Calculated properties

Task: estimate the GGA-PBEsol result for La$_{2}$PdCu in P4/mmm.
Answer: DOS near E$_{F}$ (about ±0.2 eV) 1.025 states/eV per atom, average Fermi velocity 3.893 10⁵ m/s, G$_{Hill}$ 14.38 GPa, E$_{VRH}$ 40.21 GPa, elastic stiffness constant C$_{11}$ 88.62 GPa and elastic stiffness constant C$_{12}$ 58.01 GPa

Task: estimate the GGA-PBEsol result for VTi$_{3}$C$_{3}$N in R3m.
Answer: DOS near E$_{F}$ (about ±0.2 eV) 0.334 states/eV per atom, G$_{Hill}$ 211.2 GPa, E$_{VRH}$ 510.0 GPa, elastic stiffness constant C$_{11}$ 564.0 GPa, elastic stiffness constant C$_{12}$ 138.1 GPa and elastic stiffness constant C$_{13}$ 167.7 GPa

Task: estimate the HSE result for SnPb$_{3}$CGe$_{3}$ in P3m1.
Answer: DOS near E$_{F}$ (about ±0.2 eV) 0.120 states/eV per atom, G$_{Hill}$ 28.52 GPa, E$_{VRH}$ 72.46 GPa, elastic stiffness constant C$_{11}$ 87.86 GPa, elastic stiffness constant C$_{12}$ 37.33 GPa and elastic stiffness constant C$_{13}$ 25.46 GPa

Q: What does r²SCAN give for YCoAl$_{2}$ in Cmcm (+1% strain applied along the [100] axis)?
A: The DOS near E$_{F}$ (about ±0.2 eV) is 0.725 states/eV per atom, the elastic strain energy is 0.728 meV atom⁻¹ and the uniaxial stress σ (positive in tension) is 1.230 GPa.

Task: estimate the HSE06+D3(BJ) result for Pd$_{3}$TeSe$_{5}$ in P3m1 (using the Pt$_{3}$TeSe$_{5}$ cell parameters).
Answer: DOS near E$_{F}$ (about ±0.2 eV) 0.331 states/eV per atom

Task: estimate the GGA-PBEsol result for a (100)-oriented surface of SrRhBi in P2$_{1}$/m (10.9 Å slab).
Answer: DOS near E$_{F}$ (about ±0.2 eV) 0.433 states/eV per atom

Task: estimate the rVV10 result for an isolated sheet of ZrVSe$_{4}$ in P2/m (1 monolayer).
Answer: DOS near E$_{F}$ (about ±0.2 eV) 0.494 states/eV per atom, DOS spin polarization near E$_{F}$ 80.66 % and largest on-site spin moment 1.232 μB

Task: estimate the WC result for La$_{2}$Sc$_{4}$As$_{2}$S in Cm (ε$_{biax}$ = -2.4% in the (001) plane).
Answer: DOS near E$_{F}$ (about ±0.2 eV) 0.970 states/eV per atom

Task: estimate the LDA result for W$_{2}$Rh in Fd$\bar{3}$m (using the Cr$_{2}$Rh cell parameters).
Answer: DOS near E$_{F}$ (about ±0.2 eV) 0.528 states/eV per atom

Q: What does GGA-PBEsol give for CoGaAl in P4$_{2}$/mmc?
A: The DOS near E$_{F}$ (about ±0.2 eV) is 0.506 states/eV per atom.

Q: What does GGA-PBEsol give for Zr$_{2}$Cd in P6$_{3}$/mmc?
A: The DOS near E$_{F}$ (about ±0.2 eV) is 1.505 states/eV per atom, the direction-averaged Drude plasma frequency is 3.353 eV, the ab-plane unscreened plasma frequency is 3.074 eV, the c-axis unscreened plasma energy is 3.850 eV, the orientation-averaged ρλ product is 12.35 10⁻¹⁶ Ω m² and the ρλ perpendicular to the c-axis is 14.32 10⁻¹⁶ Ω m².

Q: What does GGA-PBEsol give for Hf2NiAl3 in R-3m?
A: The DOS near E$_{F}$ (about ±0.2 eV) is 0.875 states/eV per atom.

Q: What does HSE06+D3(BJ) give for an isolated sheet of ordered Hf$_{0.5}$Zr$_{0.25}$Ti$_{0.25}$Te$_{2}$ in C2/m (2 monolayers)?
A: The DOS near E$_{F}$ (about ±0.2 eV) is 0.162 states/eV per atom.

Q: What does r²SCAN give for Hf$_{2}$ZnN in P6$_{3}$/mmc (1.5 GPa)?
A: The DOS near E$_{F}$ (about ±0.2 eV) is 0.369 states/eV per atom.

Q: What does HSE give for BaHgBiH in P4/nmm?
A: The DOS near E$_{F}$ (about ±0.2 eV) is 0.144 states/eV per atom, the elastic stiffness constant C$_{11}$ is 68.20 GPa, the elastic stiffness constant C$_{12}$ is 22.99 GPa, the elastic stiffness constant C$_{13}$ is 22.88 GPa, the elastic stiffness constant C$_{33}$ is 36.79 GPa and the elastic stiffness constant C$_{44}$ is -3.70 GPa.

Task: estimate the r²SCAN result for Au$_{4}$Ga$_{3}$Sb in I4/mmm (using the Au$_{4}$Sn$_{3}$Sb cell parameters).
Answer: DOS near E$_{F}$ (about ±0.2 eV) 0.406 states/eV per atom

Q: What does GGA-PBEsol give for ThCr2Si2-type BaRh2As2 in I4/mmm (+2% uniaxial strain along [001])?
A: The DOS near E$_{F}$ (about ±0.2 eV) is 0.612 states/eV per atom, the elastic strain energy is 1.588 meV atom⁻¹ and the uniaxial stress σ (positive in tension) is 1.382 GPa.

Task: estimate the optB88-vdW result for Ti$_{2}$Fe$_{3}$Al in P4/mmm (+2% strain applied along the [001] axis).
Answer: DOS near E$_{F}$ (about ±0.2 eV) 0.905 states/eV per atom

Q: What does HSE give for Co$_{3}$CuAl$_{2}$ in P4mm (remark: doubtful: it relaxed to a cell whose proportions differ from the given one's by over 8%)?
A: The DOS near E$_{F}$ (about ±0.2 eV) is 0.285 states/eV per atom, the DOS spin polarization near E$_{F}$ is -21.94 %, the G$_{Hill}$ is 64.22 GPa, the E$_{VRH}$ is 163.4 GPa, the elastic stiffness constant C$_{11}$ is 161.6 GPa and the elastic stiffness constant C$_{12}$ is 105.5 GPa.

Q: What does r2SCAN+SOC give for La2ScSn2 in Immm?
A: The DOS near E$_{F}$ (about ±0.2 eV) is 0.881 states/eV per atom.

Task: estimate the SCAN+rVV10 result for AuIn$_{4}$ in I4$_{1}$/a (using the AuSn$_{4}$ cell parameters).
Answer: DOS near E$_{F}$ (about ±0.2 eV) 0.408 states/eV per atom

Task: estimate the rVV10 result for Cu$_{2}$HgSnSe$_{3}$Te in Cm (ε$_{biax}$ = -1.5% in the (010) plane).
Answer: DOS near E$_{F}$ (about ±0.2 eV) 0.094 states/eV per atom

Task: estimate the r²SCAN result for Rh$_{2}$AlSi$_{2}$ in P$\bar{3}$m1.
Answer: DOS near E$_{F}$ (about ±0.2 eV) 0.235 states/eV per atom

Task: estimate the WC result for hcp magnesium (-3.6% strain applied along the [11$\bar{2}$0] axis).
Answer: DOS near E$_{F}$ (about ±0.2 eV) 0.398 states/eV per atom, average Fermi velocity 9.423 10⁵ m/s, direction-averaged Drude plasma frequency 7.738 eV, orientation-averaged ρλ product 9.796 10⁻¹⁶ Ω m² and uniaxial stress σ (positive in tension) -2.248 GPa

Q: What does r²SCAN give for the (100) surface of CaY2As2 in P4/mbm (3.9 Å film)?
A: The DOS near E$_{F}$ (about ±0.2 eV) is 1.308 states/eV per atom.

Q: What does GAM give for a (010)-oriented surface of zirconium monogermanide in Cmcm (15.1 Å slab)?
A: The DOS near E$_{F}$ (about ±0.2 eV) is 0.587 states/eV per atom.

Task: estimate the r²SCAN result for HfNbSiN in R3m.
Answer: DOS near E$_{F}$ (about ±0.2 eV) 0.242 states/eV per atom, average Fermi velocity 3.866 10⁵ m/s, direction-averaged Drude plasma frequency 2.611 eV, ab-plane unscreened plasma frequency 2.820 eV, c-axis unscreened plasma energy 2.132 eV and orientation-averaged ρλ product 33.05 10⁻¹⁶ Ω m²

Task: estimate the OFR2 result for GaWCN in P3m1.
Answer: DOS near E$_{F}$ (about ±0.2 eV) 0.241 states/eV per atom and average Fermi velocity 4.461 10⁵ m/s

Q: What does GGA-PBEsol give for a (100)-oriented surface of Fe$_{8}$Pt in I4/mmm (8.6 Å slab)?
A: The DOS near E$_{F}$ (about ±0.2 eV) is 1.111 states/eV per atom, the DOS spin polarization near E$_{F}$ is -33.04 % and the largest on-site spin moment is 2.939 μB.

Q: What does v2-sregTM give for Mn$_{2}$AgSnTe$_{4}$ in I$\bar{4}$2m (using the Mn$_{2}$AgSnSe$_{4}$ cell parameters)?
A: The DOS near E$_{F}$ (about ±0.2 eV) is 0.401 states/eV per atom and the largest on-site spin moment is 3.715 μB.

Q: What does HSE give for TiRh5 in Cmmm?
A: The DOS near E$_{F}$ (about ±0.2 eV) is 0.712 states/eV per atom.

Q: What does r2SCAN+rVV10 give for PbWS$_{2}$Se$_{2}$ in P$\bar{3}$m1 (using the SnWS$_{2}$Se$_{2}$ cell parameters)?
A: The DOS near E$_{F}$ (about ±0.2 eV) is 0.323 states/eV per atom.